Simulation summary

orthorhombic Mg14MnSn in Amm2 by r²SCAN → net magnetization 0.00 μ_B/atom
Fe3Co in Imma by r²SCAN → Re εr at 633 nm wavelength -2.2, optical dielectric constant (imaginary part, 633 nm) 19
tetragonal CsGe2Cl5 in I4/mcm by r2SCAN+rVV10 → Cs-site Vzz -1.43 ×10²¹ V/m², EFG asymmetry (Cs) 0.00, size of the Cs NMR quadrupolar coupling CQ 0.118 MHz, Cs NQR frequency ν_NQR (highest line) 0.025 MHz, Ge-site Vzz 15.1 ×10²¹ V/m², EFG asymmetry (Ge) 0.55
hedenbergite (CaFeSi2O6), alternating spin-up and spin-down (001) planes by HSE → calculated smallest direct gap 3.811 eV, largest on-site spin moment 3.693 Bohr magnetons
tetragonal Sc5Mo2 in I4/mmm by r²SCAN → average partial charge on molybdenum by Bader partitioning -1.10 e
triclinic La2Cu2O5 in P-1 by r2SCAN+U → calculated energy band gap 1.35 eV
monoclinic PtSi2As4 in P21/c by r2SCAN+rVV10 → formation enthalpy -0.18 eV/atom
B3 beryllium selenide by HSE → calculated energy band gap 3.47 eV; vs measured: band gap 4.2 eV
rhombohedral Sc2Pt6B in R-3m by r²SCAN → average partial charge on scandium by Bader partitioning 1.77 e, average partial charge on platinum by Bader partitioning -0.66 e, average partial charge on boron by Bader partitioning 0.45 e
triclinic PbSbF7 in P-1 by r2SCAN+rVV10 → average on-site harmonic force constant for lead 92 N/m, average on-site harmonic force constant for antimony 803 N/m, average on-site harmonic force constant for fluorine 149 N/m
tetragonal ScPd2Sb in I4/mmm, 121Sb Mössbauer spectrum by r²SCAN → Sb isomer shift δ (vs. InSb) 1.95 mm/s, Sb Mössbauer quadrupole coupling constant e²qQ -9.68 mm/s, Sb-site Vzz 22.1 ×10²¹ V/m², EFG asymmetry (Sb) 0.00
tetragonal NiCu2ZnGa(105) surface in I4mm, without spin polarization by r²SCAN → surface energy 1.46 J/m2
Si2N2O, F migration by the interstitial mechanism, orthorhombic, charge -1 by RPA+ on HSE06's orbitals (remark: this method missed its lab check) → migration energy along the [0 0 1] direction 1.01 eV
rhombohedral Ga7AlO12 in R-3 by r2SCAN+rVV10 → shear modulus μ 111 GPa, Young's modulus 289 GPa
monoclinic Sr2YFeO6 in P21/c by r2SCAN+U → formation enthalpy -2.71 eV/atom
C15 LuCo2 by r²SCAN → plasma energy 3.47 eV, rms Fermi velocity ⟨v_F²⟩^(1/2) 2.51 ×10⁵ m/s, λ × ρ0 13.2 ×10⁻¹⁶ Ω m², spin polarisation of the current 43 %
orthorhombic SrAlGaPo4 in I222 by HSE → formation enthalpy -0.71 eV/atom
monoclinic K4Tl3AuO8 in C2/m by r²SCAN → formation enthalpy -1.07 eV/atom
rhombohedral silver indium diselenide (AgInSe2) in R3m, positive charge carriers (holes) by r2SCAN + spin-orbit coupling (remark: The undoped crystal's own electrons and holes change the coefficient by 10 μV/K or more up to 10²⁰ per cm³ at 300 K, up to 10²¹ at 600 K and up to 10²¹ at 900 K, and the second set's often at heavier doping and lower temperature too. Those values, of which some even have their sign reversed, hang on the overlap, and on giving electrons and holes the same relaxation time. r2SCAN can close a real gap. HSE06 gives these bands no gap) → largest ratio of power factor to scattering time at 300 K 5.4 ×10¹⁰ W/(m K² s), largest ratio of power factor to scattering time at 600 K 12 ×10¹⁰ W/(m K² s), largest ratio of power factor to scattering time at 900 K 15 ×10¹⁰ W/(m K² s)
Sr3V2O8 in R-3m by HSEsol → formation enthalpy -3.02 eV/atom
weberite-type La3TaO7 in Cmcm by r²SCAN → E_hull 6 meV/atom, energy of cohesion 7.24 eV/atom, ρ_calc 7.04 g cm⁻³, formation enthalpy with spin-orbit coupling -3.640 eV/atom
Bi2TeO6 in P212121 by r²SCAN → net magnetization 0.00 μ_B/atom
orthorhombic Sc3AgC in Imma by r²SCAN → net magnetization 0.00 μ_B/atom
ZrCoBi(100) (F-43m) grown on BaCeO3(010) (Pnma) by r2SCAN+rVV10 with HSE06 band edges → hole barrier from the film into the substrate 2.09 eV, electron barrier from the substrate into the film -0.516 eV
rhombohedral Co3RuS8 in R-3 by r²SCAN (remark: metallic, and in good metals electrons carry most of the heat) → B/G 1.58, longitudinal sound velocity 6.75 km s⁻¹, transverse speed of sound 3.95 km s⁻¹, vm 4.38 km s⁻¹, Debye temperature 537 K, minimum phonon thermal conductivity 1.4 W/(m K)
monoclinic YSc3O(10-1) surface in P21/c, top layer Sc, then YSc2O by r²SCAN → electron work function 3.03 eV
La3SnO3 in C2/m by r²SCAN → elastic tensor component C44 38.0 GPa, elastic tensor component C55 40.8 GPa, elastic tensor component C66 37.6 GPa, elastic tensor component C15 7.9 GPa, elastic tensor component C25 -0.2 GPa, elastic tensor component C35 -12.5 GPa
V2CAs in P63/mmc by r²SCAN → resistivity at 300 K with current parallel to a 35 μΩ cm, ρc(300 K) 22 μΩ cm; vs measured: resistivity 130 μΩ cm (300 K), resistivity 64 μΩ cm (211 MAX phase, 300 K)
CaS in P63/mmc by r²SCAN → splitting of the top two valence bands 0.00 eV
amorphous silicon yttrium aluminum oxynitride (Y/(Si+Y+Al) = 0.15, Al/(Si+Y+Al) = 0.06, N/(N+O) = 0.3) by HSE (remark: a learned potential made the glass) → calculated bandgap energy with band tails included 4.640 eV
orthorhombic H2Te2O3F4 in Fdd2 by r2SCAN+rVV10 → average partial charge on hydrogen by Bader partitioning 0.67 e, average partial charge on tellurium by Bader partitioning 2.62 e, average partial charge on oxygen by Bader partitioning -1.20 e, average partial charge on fluorine by Bader partitioning -0.75 e
orthorhombic TmVO3 in Pnma, T/K = 600 by r2SCAN+U → κL along a in a single 100 nm grain 2.6 W/(m K), lattice contribution to the thermal conductivity along b within one grain of size 100 nm 2.5 W/(m K), κL along c in a single 100 nm grain 2.5 W/(m K)